Computed values

r2SCAN predicts that LaNiRhSbP (space group P4/nmm) has a unit cell volume (Z = 2) of 183.6 Å³. PBE gives BiScO₂S (space group I4mm) a unit cell volume (Z = 2) of 161.7 Å³ and a volume per atom of 16.17 Å³.